Calculated properties

| Crystal | Symmetry | Case | Theory | Remark | Result | lab value |
|---|---|---|---|---|---|---|
| La-Mg-Ag compound LaMg7Ag5 | Imm2 | - | DFT (r2SCAN) | - | Fermi-level DOS projected onto La 5d orbitals (per eV per La atom) 2.16; Fermi-level DOS projected onto La 4f orbitals (per eV per La atom) 0.12; Fermi-level DOS projected onto Ag 4d orbitals (per eV per Ag atom) 0.045 | - |
| Sc2RuGe2 (scandium ruthenium germanide) | C2/m | - | DFT (r2SCAN) | - | ρλ figure of merit along the worst transport axis 49.4 ×10⁻¹⁶ Ω m² | - |
| ZrCo5P2 (zirconium cobalt phosphide) | Immm | - | DFT (r2SCAN) | - | electric field gradient V_zz at Zr 5.45 ×10²¹ V/m²; electric field gradient asymmetry η at the zirconium nucleus 0.20; magnitude of the Zr quadrupole coupling constant 23.2 MHz; max. NQR freq. (Zr) 6.91 MHz; electric field gradient V_zz at P 2.89 ×10²¹ V/m²; electric field gradient asymmetry η at the phosphorus nucleus 0.59 | - |
| gallium(III) telluride (Ga2Te3) | P2_1/c | - | r2SCAN+rVV10 | - | ΔE_f -0.4 eV per atom | Ga2Te3 (F-43m): formation enthalpy -0.40006 eV/atom (298 K, calorimetry) |
| Y6Ge2BiTe3 | C2/m | - | r2SCAN+rVV10 | - | CIELAB lightness L* 66; a* value 2; CIE b* 1; C* (CIELAB color) 2 | - |
| gallium arsenide (GaAs) | - | As vacancy complexed with an O-for-As substitution | DFT (r2SCAN) | O_As–v_As(-2) can rearrange into a lower defect; the host may rearrange around O_As–v_As(-2); O_As–v_As can rearrange into a lower defect; the host may rearrange around O_As(-1); v_As can rearrange into a lower defect | E_bind (O_As′ + V_As′ ⇌ (O_As–V_As)′′, positive means attraction) 0.72 eV | - |
| GaAlO3 (gallium aluminum oxide) | Pna2_1 | Cl-for-O substitution, 4a site (0.03, 0.34, 0.06), most favorable growth conditions for the defect | r2SCAN with HSE06 band edges | further charges may be stable | defect formation energy ΔH_D,q (q = +1, E_F = E_V) -0.93 eV; defect formation energy ΔH_D,q (q = -1, E_F = E_V) 9.87 eV | - |
| Fr2AmO3 | Cmc21 | - | DFT (r2SCAN) | - | NN Am–O separation 2.05 Å; NN Fr–O separation 3.09 Å | - |
| CaRuP2O8 | C2/m | - | hybrid DFT (HSE06) | - | computed smallest valence-to-conduction band separation at the same k-point 2.49 eV | - |
| β-GaS | P63/mmc | holes | PBEsol on HSE06 bands | - | carrier drift mobility (300 K) 61 cm²/(V s); weighted carrier mobility at 300 K 74 cm²/(V s); D(300 K) 1.6 cm²/s; momentum relaxation time at 300 K 19 fs; acoustic-mode share of the electrical resistance to the nearest 5 per cent 10; conductivity effective mass m*_c at T = 300 K 0.56 m0 | - |
| Immm V3B4(001) on Pnma NiSi(111) | - | - | r2SCAN+rVV10 | - | separation work 4.54 J/m²; shortest interfacial contact distance 2.08 Å; Φ(film) − Φ(substrate) -0.257 eV | - |
| La2Ir3AuGe4 (lanthanum iridium gold germanide) | P-4m2 | - | DFT (r2SCAN) | - | real permittivity ε′ at 633 nm -2.0; imaginary part of the dielectric function at 633 nm 11 | - |